Computed values

r2SCAN+U run on Na2BaNiO4 (I-42m) finished: conventional cell volume (Z = 2) = 231.7 Å³
PBE run on HfZrSi2O8 (P2) finished: cell volume V = 137.1 Å³, number of formula units Z = 1, volume per atom = 11.42 Å³
r²SCAN run on In2Al3P4Sb (Imm2, no. 44) finished: cell volume = 482.4 Å³, number of formula units Z = 2
r2SCAN+rVV10 run on TiSi2S4Br3 (Imma, no. 74) finished: cell volume (40 atoms) = 1074 Å³, volume per atom = 26.85 Å³
r2SCAN+rVV10 run on GeSiAs2 (P63mc) finished: unit cell volume = 186.6 Å³, number of formula units Z = 2
r²SCAN run on tetragonal WSi2 (I4/mmm) finished: unit cell volume (6 atoms) = 80.52 Å³
MACE-MPA-0 (machine-learned potential) run on CoNi2Cu (P2/m, no. 10) finished: unit-cell volume = 44.74 Å³, number of formula units Z = 1
TM run on CdHg2Se3 (P3m1, no. 156) finished: unit-cell volume = 174.2 Å³, number of atoms in the cell = 6
PBEsol run on lead zirconate titanate 50/50 (Pb2ZrTiO6) (Amm2, no. 38) finished: volume of the unit cell (20 atoms) = 269.4 Å³
TPSSh run on Na2SrGeBr6 (R3, no. 146) finished: volume of the unit cell (hexagonal axes, 30 atoms) = 966.1 Å³
HSE06+D3 run on Na3Sn2ClF6 (R-3c, no. 167) finished: unit cell volume (hexagonal axes) = 1174 Å³, number of formula units Z = 6, volume per atom = 16.31 Å³
PBEsol run on zinc-blende AlP (F-43m) finished: volume of the unit cell (8 atoms) = 163.4 Å³
PBE+D3(BJ) run on tetrachlorotitanium (TiCl4) (P2/c, no. 13) finished: volume of the unit cell = 248.0 Å³, number of atoms in the cell = 10
r²SCAN run on Ti4RuPd (P4/mmm, no. 123) finished: unit cell volume (Z = 1) = 93.21 Å³
PBEsol run on face-centered cubic iridium finished: unit cell volume = 56.38 Å³, number of atoms in the cell = 4, volume per atom = 14.09 Å³
r²SCAN run on CeHfO4 (P4/mmm) finished: volume of the unit cell = 71.76 Å³, number of atoms in the cell = 6